Calculations on tetragonal Ta2Ba3S7 (space group I4/mmm) with r2SCAN+rVV10 yield an energy above hull of 30 meV/atom, a cohesive energy of 5.60 eV/atom, a states at Fermi level of 0.20 per eV per atom, an unenhanced Sommerfeld coefficient of 5.8 mJ/(mol K²), a density of 5.66 g/cm³ and a formation energy with spin-orbit coupling of -1.861 eV/atom.
With r2SCAN, we obtain for monoclinic MoMg3N4 (space group C2/m) a vibrational entropy (50 K) of 4.0 J/(mol K), a vibrational entropy (100 K) of 20.0 J/(mol K), a vibrational entropy (200 K) of 71.2 J/(mol K), a vibrational entropy (298 K) of 120.8 J/(mol K), a vibrational entropy (600 K) of 235.2 J/(mol K) and a vibrational entropy (1000 K) of 331.2 J/(mol K).
Calculations on L10 PtCo (+0.5% uniaxial deformation along [001]) with PBEsol+DMFT yield an electronic heat capacity coefficient γ of 36.94 mJ/(mol K²).
Calculations on SrAg2MnBr8 (space group P2/m) with r2SCAN+U+rVV10 yield an energy above hull of 62 meV/atom, a states at Fermi level of 0.41 per eV per atom, an unenhanced Sommerfeld coefficient of 11.6 mJ/(mol K²) and a density of 4.79 g/cm³.
With r2SCAN, we obtain for La2RuGa (space group P21/m) an energy above hull of 78 meV/atom, a cohesive energy of 4.73 eV/atom, a states at Fermi level of 0.78 per eV per atom, an unenhanced Sommerfeld coefficient of 7.40 mJ/(mol K²) and a density of 7.25 g/cm³.
With r2SCAN, we obtain for rhombohedral Sn2Mg2Ca2Ba (space group R-3m) an energy above hull of 87 meV/atom, a cohesive energy of 2.85 eV/atom, a states at Fermi level of 0.20 per eV per atom, an unenhanced Sommerfeld coefficient of 3.29 mJ/(mol K²), a density of 3.84 g/cm³ and a formation energy with spin-orbit coupling of -0.548 eV/atom.
Calculations on tetragonal Pd2LaGeSi (space group I4mm) with PBEsol+DMFT yield an electronic heat capacity coefficient γ of 5.250 mJ/(mol K²).
With PBEsol+DMFT, we obtain for a (010) slab of Zn5Co6Hf (slab thickness ca. 12 Å, Miller indices {110} referred to the underlying cubic lattice) an electronic heat capacity coefficient γ of 43.54 mJ/(mol K²).